Computed values

InGa2AlSb4 [I-4, No. 82] by DFT-r2SCAN => lowest zone-center optical phonon frequency (negative if imaginary) 55.93 cm⁻¹, average linear CTE at 300 K 5.627 ppm/°C, Grüneisen parameter at 300 K 0.675, isobaric heat capacity at 300 K 189.60 J/(mol K), S(298.15 K) 302.16 J/(mol K)
CaMg5Sb4 [P-3m1, No. 164] by PET-OMAD-S (machine-learned potential) => lowest zone-center optical phonon frequency (negative if imaginary) 46.49 cm⁻¹, average linear CTE at 300 K 20.76 ppm/°C, Grüneisen parameter at 300 K 1.777, isobaric heat capacity at 300 K 244.5 J/(mol K), S(298.15 K) 376.4 J/(mol K)
HfGeO4 [I41/amd] by DFT-PBEsol => lowest zone-center optical phonon frequency (negative if imaginary) 100.1 cm⁻¹, mean clamped-ion dielectric constant 4.308, average linear CTE at 300 K 2.451 ppm/°C, Grüneisen parameter at 300 K 0.596, isobaric heat capacity at 300 K 110.22 J/(mol K), S(298.15 K) 109.98 J/(mol K)
HfSiO4 [P2_1/m, No. 11] by DFT-r2SCAN => lowest zone-center optical phonon frequency (negative if imaginary) 78.95 cm⁻¹, average linear CTE at 300 K 7.489 ppm/°C, Grüneisen parameter at 300 K 1.323, isobaric heat capacity at 300 K 100.08 J/(mol K), S(298.15 K) 90.90 J/(mol K); vs measured: HfSiO4 (phase not stated): linear thermal expansion coefficient 3.24 10⁻⁶/K (298 to 1273 K)
Sc2WB6 [P6/mmm, No. 191] by DFT-r2SCAN => lowest zone-center optical phonon frequency (negative if imaginary) 222.7 cm⁻¹, average linear CTE at 300 K 5.583 ppm/°C, Grüneisen parameter at 300 K 1.487, isobaric heat capacity at 300 K 139.32 J/(mol K), S(298.15 K) 103.86 J/(mol K)
VIr3 [Pm-3m] by DFT-PBEsol => lowest zone-center optical phonon frequency (negative if imaginary) 123.7 cm⁻¹, average linear CTE at 300 K 6.594 ppm/°C, Grüneisen parameter at 300 K 2.427, isobaric heat capacity at 300 K 97.40 J/(mol K), S(298.15 K) 130.48 J/(mol K)
AlB [R-3m, No. 166] by PET-OMAD-S (machine-learned potential) => lowest zone-center optical phonon frequency (negative if imaginary) 159.0 cm⁻¹, average linear CTE at 300 K 11.72 ppm/°C, CTE perpendicular to c at 300 K 7.771 ppm/°C, linear expansion coefficient α∥c at 300 K 19.61 ppm/°C, Grüneisen parameter at 300 K 1.638, isobaric heat capacity at 300 K 37.14 J/(mol K)
Ta2Ge [I4/mcm] by PET-OMAD-S (machine-learned potential) => lowest zone-center optical phonon frequency (negative if imaginary) 96.50 cm⁻¹, average linear CTE at 300 K 7.416 ppm/°C, Grüneisen parameter at 300 K 1.833, isobaric heat capacity at 300 K 71.70 J/(mol K), S(298.15 K) 104.43 J/(mol K)
Ge3SiO8 [Cmmm] by PET-OMAD-S (machine-learned potential) => lowest zone-center optical phonon frequency (negative if imaginary) 136.8 cm⁻¹, average linear CTE at 300 K 5.569 ppm/°C, Grüneisen parameter at 300 K 1.254, isobaric heat capacity at 300 K 201.1 J/(mol K), S(298.15 K) 151.9 J/(mol K)
MgHfO3 [R3c, No. 161] by DFT-r2SCAN => lowest zone-center optical phonon frequency (negative if imaginary) 162.5 cm⁻¹, average linear CTE at 300 K 6.877 ppm/°C, Grüneisen parameter at 300 K 1.318, isobaric heat capacity at 300 K 94.90 J/(mol K), S(298.15 K) 86.00 J/(mol K)
BeCdSi2As4 [I-4, No. 82] by DFT-PBEsol => lowest zone-center optical phonon frequency (negative if imaginary) 70.67 cm⁻¹, average linear CTE at 300 K 5.120 ppm/°C, Grüneisen parameter at 300 K 0.663, isobaric heat capacity at 300 K 174.96 J/(mol K), S(298.15 K) 226.16 J/(mol K)
Nb2TaMo [Pmmm] by PET-OMAD-S (machine-learned potential) => lowest zone-center optical phonon frequency (negative if imaginary) 125.8 cm⁻¹, average linear CTE at 300 K 7.713 ppm/°C, Grüneisen parameter at 300 K 1.747, isobaric heat capacity at 300 K 96.60 J/(mol K), S(298.15 K) 142.72 J/(mol K)